Compound  Space group  Method  Result
Co2Ba4Se4I5  I4/m  r²SCAN+rVV10  5p orbital population per I atom (occupied states) 5.7; DOS-weighted average of E − E_VBM over occupied I 5p states -2.57 eV
GaSr3Sb  C2/m  r²SCAN+rVV10  4s orbital population per Ga atom (occupied states) 1.5; E_F-referenced center of mass of the occupied Ga 4s partial DOS -5.72 eV; 4p orbital population per Ga atom (occupied states) 2.9; E_F-referenced center of mass of the occupied Ga 4p partial DOS -1.31 eV; 5s orbital population per Sb atom (occupied states) 1.8; E_F-referenced center of mass of the occupied Sb 5s partial DOS -8.74 eV
V4CeCa3O12  Pm  r²SCAN+U  2p orbital population per O atom (occupied states) 5.0; E_F-referenced center of mass of the occupied O 2p partial DOS -4.54 eV
RbSrMnI5  C2/c  r²SCAN+U+rVV10  4p orbital population per Rb atom (occupied states) 6.0; DOS-weighted average of E − E_VBM over occupied Rb 4p states -9.85 eV; 3d orbital population per Mn atom (occupied states) 5.3; DOS-weighted average of E − E_VBM over occupied Mn 3d states -3.47 eV; 5p orbital population per I atom (occupied states) 5.7; DOS-weighted average of E − E_VBM over occupied I 5p states -1.10 eV
Au4MgSc2La  R-3m  r²SCAN  5d orbital population per La atom (occupied states) 2.3; E_F-referenced center of mass of the occupied La 5d partial DOS -2.20 eV; 4f orbital population per La atom (occupied states) 0.2; E_F-referenced center of mass of the occupied La 4f partial DOS -2.20 eV; 3d orbital population per Sc atom (occupied states) 1.9; E_F-referenced center of mass of the occupied Sc 3d partial DOS -2.33 eV
Fe4CuLa3Sr2O15  R-3m  r²SCAN+U  5d orbital population per La atom (occupied states) 1.1; E_F-referenced center of mass of the occupied La 5d partial DOS -3.53 eV; 4f orbital population per La atom (occupied states) 0.2; E_F-referenced center of mass of the occupied La 4f partial DOS -2.61 eV; 3d orbital population per Cu atom (occupied states) 9.0; E_F-referenced center of mass of the occupied Cu 3d partial DOS -4.71 eV
NpInPbBr6  P-31c  r²SCAN+U  6s orbital population per Pb atom (occupied states) 2.0; DOS-weighted average of E − E_VBM over occupied Pb 6s states -7.26 eV; 6p orbital population per Pb atom (occupied states) 1.3; 5s orbital population per In atom (occupied states) 2.0; DOS-weighted average of E − E_VBM over occupied In 5s states -2.57 eV; 5p orbital population per In atom (occupied states) 0.7
Ag4AlSn  P4/mmm  r²SCAN  5p orbital population per Sn atom (occupied states) 2.9; E_F-referenced center of mass of the occupied Sn 5p partial DOS -3.52 eV
Ba4TeAt4  C2/m  r²SCAN+rVV10  5p orbital population per Ba atom (occupied states) 5.9; E_F-referenced center of mass of the occupied Ba 5p partial DOS -15.21 eV; 5s orbital population per Te atom (occupied states) 1.8; E_F-referenced center of mass of the occupied Te 5s partial DOS -11.93 eV; 5p orbital population per Te atom (occupied states) 5.4; E_F-referenced center of mass of the occupied Te 5p partial DOS -3.67 eV
SnInSbSe  R3m  r²SCAN+rVV10  5s orbital population per Sb atom (occupied states) 1.5; E_F-referenced center of mass of the occupied Sb 5s partial DOS -9.32 eV; 5p orbital population per Sb atom (occupied states) 3.4; E_F-referenced center of mass of the occupied Sb 5p partial DOS -2.51 eV; 4p orbital population per Se atom (occupied states) 4.5; E_F-referenced center of mass of the occupied Se 4p partial DOS -3.16 eV
PdRh3Sr2Sb4  P-4m2  r²SCAN  4d orbital population per Rh atom (occupied states) 8.6; E_F-referenced center of mass of the occupied Rh 4d partial DOS -2.49 eV; 4d orbital population per Pd atom (occupied states) 9.4; E_F-referenced center of mass of the occupied Pd 4d partial DOS -3.35 eV; 5s orbital population per Sb atom (occupied states) 1.6; E_F-referenced center of mass of the occupied Sb 5s partial DOS -10.00 eV
CdNiIO6  P-31c  r²SCAN  2p orbital population per O atom (occupied states) 5.0; DOS-weighted average of E − E_VBM over occupied O 2p states -3.65 eV
GaBa2Si  Amm2  r²SCAN  3p orbital population per Si atom (occupied states) 3.6; E_F-referenced center of mass of the occupied Si 3p partial DOS -1.67 eV
SrAg2GaAl  Imm2  r²SCAN  3p orbital population per Al atom (occupied states) 2.5; E_F-referenced center of mass of the occupied Al 3p partial DOS -2.60 eV
CsScUS5  Cmcm  r²SCAN+rVV10  5p orbital population per Cs atom (occupied states) 6.0; DOS-weighted average of E − E_VBM over occupied Cs 5p states -8.68 eV; 3d orbital population per Sc atom (occupied states) 1.6; 6d orbital population per U atom (occupied states) 2.4; 5f orbital population per U atom (occupied states) 2.9; DOS-weighted average of E − E_VBM over occupied U 5f states -0.90 eV
PtNi3  Pmmn  r²SCAN  3d orbital population per Ni atom (occupied states) 8.8; E_F-referenced center of mass of the occupied Ni 3d partial DOS -2.17 eV; 5d orbital population per Pt atom (occupied states) 9.0; E_F-referenced center of mass of the occupied Pt 5d partial DOS -4.05 eV